Calculated properties

Calculations on GaPBr in R-3m with HSE yield a calculated energy band gap of 1.52 eV.

With r²SCAN, we obtain for Al$_{3}$La$_{2}$Pt in P6$_{3}$/mmc an elastic constant C$_{11}$ of 124 GPa, an elastic constant C$_{12}$ of 48.5 GPa, an elastic constant C$_{13}$ of 67.1 GPa, an elastic constant C$_{33}$ of 155 GPa and an elastic constant C$_{44}$ of 55.3 GPa.

Calculations on n-type carriers in AgF$_{6}$V in C2/m with r2SCAN + spin-orbit coupling (remark: The undoped crystal's own electrons and holes change the coefficient by 10 μV/K or more up to 10¹⁸ per cm³ at 600 K and up to 10²⁰ at 900 K, and the second set's often at heavier doping and lower temperature too. Those values, of which some even have their sign reversed, hang on the gap, and on giving electrons and holes the same relaxation time. r2SCAN usually makes a gap too narrow. HSE06 gives these bands a gap of 2.10 eV; The electrons are so heavy that they may hop rather than move in bands, which the calculation assumes) yield a thermopower S with 1e+18 carriers/cm³ at 300 K of -771 uV/K, a thermopower S with 1e+19 carriers/cm³ at 300 K of -573 uV/K, a thermopower S with 1e+20 carriers/cm³ at 300 K of -376 uV/K and a thermopower S with 1e+21 carriers/cm³ at 300 K of -191 uV/K.

With r²SCAN, we obtain for BaCa$_{7}$Mg$_{5}$ in Imm2 a barium 5p occupation number per atom of 6.0 and a Ba 5p-band center vs. E$_{F}$ (occupied states) of -14.43 eV.

Calculations on ordered Mg$_{0.5}$Zn$_{0.5}$S$_{0.5}$Se$_{0.5}$ in Pmm2 with DFT-LDA yield a calculated energy band gap of 1.98 eV.

With GGA-PBEsol, we obtain for C$_{7}$PbSi$_{6}$ in I$\bar{4}$m2 (remark: doubtful) a m$_{h}$* (harmonic average over directions) of 0.817 m₀.

With r2SCAN+rVV10 with HSE06 band edges, we obtain for a La-on-Sr substitution in Br$_{6}$SrTh in Pmma (remark: further charges may be stable; Its formation energy is below zero at every Fermi level, so either the crystal takes up this defect in bulk, or a competing phase that would limit it isn't listed) a 300 K emission peak width (FWHM) for capture of a VBM hole by the 0 charge state of 0.41 eV.

Calculations on CSi$_{13}$ in Imm2 with MEAM (force field) (remark: without LO-TO splitting) yield a highest phonon wavenumber at q = 0 (without LO–TO splitting) of 762 cm^-1.

With r²SCAN, we obtain for FGeO$_{4}$P in Pnma a mean on-site interatomic force constant (IFC) for Ge of 484 N/m, a mean on-site interatomic force constant (IFC) for P of 1036 N/m, a mean on-site interatomic force constant (IFC) for O of 396 N/m and a mean on-site interatomic force constant (IFC) for F of 150 N/m.

With HSE, we obtain for valence-band holes in Bi$_{2}$BrErO$_{4}$ in P4/mmm a maximum power factor divided by relaxation time at 300 K of 12 ×10¹⁰ W/(m K² s), a maximum power factor divided by relaxation time at 600 K of 35 ×10¹⁰ W/(m K² s) and a maximum power factor divided by relaxation time at 900 K of 55 ×10¹⁰ W/(m K² s).

Calculations on amorphous Mo$_{0.7}$Ge$_{0.3}$ alloy with r²SCAN (remark: a learned potential made the glass; some cells are partly ordered) yield a harmonic specific heat at 100 K of 0.171 kJ/(kg K), a harmonic specific heat at 150 K of 0.220 kJ/(kg K), a harmonic specific heat at 200 K of 0.243 kJ/(kg K), a harmonic specific heat at 250 K of 0.256 kJ/(kg K), a harmonic specific heat at 300 K of 0.263 kJ/(kg K) and a harmonic specific heat at 400 K of 0.270 kJ/(kg K).

Calculations on half-Heusler CoSnTi with r2SCANh yield a net magnetic moment μ of 0.29 μB/atom. In the lab, CoSnTi (F-43m) shows a saturation moment per atom of 0.119 μB (C1_b half-Heusler).

With r²SCAN, we obtain for AlGaMg(112) in Pnma a surface energy of 0.78 J m⁻².

With r2SCAN+rVV10, we obtain for KPH2Cl8 in P-1 a density of states effective mass for electrons of 4.0 m₀, an effective density of states for electrons at T = 300 K of 2e+20 cm^-3, an energy offset of the second conduction band from the first of 3.28 eV, a hole effective mass of 5.2 m₀, a density-of-states mass m$_{d}$* for holes of 7.7 m₀ and a valence-band effective DOS at 300 K of 5.4e+20 cm^-3.

With r²SCAN, we obtain for AgIr$_{3}$Sn$_{4}$Sr$_{2}$ in P$\bar{4}$m2 a tin 5p occupation number per atom of 2.9 and a Sn 5p-band center vs. E$_{F}$ (occupied states) of -3.22 eV.

With r²SCAN, we obtain for ω-tungsten diboride an electronic density of states at the Fermi level N(E$_{F}$) of 0.25 per eV per atom.

Calculations on orthorhombic NiSiTi in Pnma with r²SCAN yield a G of 115 GPa, a Young's modulus (Y) of 286 GPa, a Poisson's ratio of 0.24, a calculated density of 5.75 g cm⁻³, a modulus of hydrostatic compression of 186 GPa and a universal anisotropy index A^U of 0.19.

With r²SCAN, we obtain for Al$_{2}$BaGeS$_{6}$ in P1 (remark: signs depend on the cell's orientation) a SHG coefficient d$_{11}$ of -10.3 pm/V, a SHG coefficient d$_{23}$ of 7.52 pm/V, a SHG coefficient d$_{22}$ of -7.36 pm/V, a SHG coefficient d$_{12}$ of 5.48 pm/V, a SHG coefficient d$_{16}$ of -4.85 pm/V and a SHG coefficient d$_{31}$ of 4.20 pm/V.

With r²SCAN, we obtain for the Ga$_{2}$AsP(001)/Sc interface an interface energy E$_{int}$ of -2.26 J m⁻².

With r²SCAN, we obtain for a neutral Li vacancy defect in olivine lithium zinc bromide (site 4c at 0.23 0.25 0.5, Li-rich) an E$_{f}$ (unrelaxed) of 4.65 eV.

Calculations on paraelectric barium aluminate (-1.5% uniaxial strain along [1-100]) with rigid-ion Morse (force field) (remark: without LO-TO splitting) yield a highest phonon wavenumber at q = 0 (without LO–TO splitting) of 909 cm^-1.

Calculations on PbO2 in Pnma with r²SCAN yield a F$_{vib}$ including zero-point energy at 50 K of 56 meV per atom, a F$_{vib}$ including zero-point energy at 100 K of 53 meV per atom, a F$_{vib}$ including zero-point energy at 200 K of 41 meV per atom, a F$_{vib}$ including zero-point energy at 298 K of 21 meV per atom, a F$_{vib}$ including zero-point energy at 600 K of -79 meV per atom and a F$_{vib}$ including zero-point energy at 1000 K of -268 meV per atom.

Calculations on La3Ni2Cu3 in Cmcm with r²SCAN yield an enthalpy of formation of -0.22 eV atom⁻¹.

With HSE, we obtain for Li$_{4}$PbPt$_{2}$Sn in P$\bar{4}$m2 a calculated energy band gap of 0.00 eV.

Calculations on HfNb in P4/nmm with r²SCAN yield an ε$_{2}$^inter(0.5 eV) of 70, an ε$_{2}$^inter(0.75 eV) of 55, an ε$_{2}$^inter(1 eV) of 37, an ε$_{2}$^inter(1.25 eV) of 26, an ε$_{2}$^inter(1.5 eV) of 26 and an ε$_{2}$^inter(2 eV) of 16.

With HSE, we obtain for Se$_{5}$Sr$_{4}$Y in I4/m a density of electronic states g(E) within roughly 0.4 eV on either side of the Fermi level of 0.240 states/eV per atom.

With r2SCAN+rVV10, we obtain for a-Sn$_{0.56}$Si$_{0.3}$In$_{0.14}$O$_{1.93}$ (remark: a learned potential made the glass) a mass density (ρ) of 5.27 g cm⁻³.

Calculations on n-type carriers in ordered Mg$_{0.5}$Hg$_{0.5}$SiP$_{2}$ in I$\bar{4}$ with r2SCAN + spin-orbit coupling yield a maximum power factor divided by relaxation time at 300 K of 15 ×10¹⁰ W/(m K² s), a maximum power factor divided by relaxation time at 600 K of 44 ×10¹⁰ W/(m K² s) and a maximum power factor divided by relaxation time at 900 K of 79 ×10¹⁰ W/(m K² s).

With r2SCAN+rVV10 with HSE06 band edges, we obtain for a film of monoclinic Bi$_{2}$O$_{3}$(11$\bar{1}$) on rhombohedral YOF(0001) an E$_{v}$(Bi$_{2}$O$_{3}$) - E$_{v}$(YOF) of 1.34 eV and an E$_{c}$(Bi$_{2}$O$_{3}$) - E$_{c}$(YOF) of -2.26 eV.

With GGA-PBEsol, we obtain for Ge$_{4}$Hf$_{4}$PdPt$_{3}$ in P$\bar{4}$3m a lowest optical-branch frequency at the BZ center (negative for an imaginary mode) of 96.20 cm^-1 and a linear birefringence (e-ray index minus o-ray index) of 0.000.

With r2SCAN+rVV10, we obtain for Rb3Ta2AsS11 in Cc a bandgap pressure coefficient α$_{P}$ of -29.0 meV/GPa, a calculated V(dE_g/dV) of 0.56 eV, a calculated derivative of the smallest direct gap with respect to ln V of 0.53 eV and a modulus of hydrostatic compression of 19.4 GPa.

Calculations on ordered Mg$_{2}$Ga$_{0.5}$Al$_{0.5}$ in Amm2 with r²SCAN yield an atomic volume of 19.9 Å³ per atom.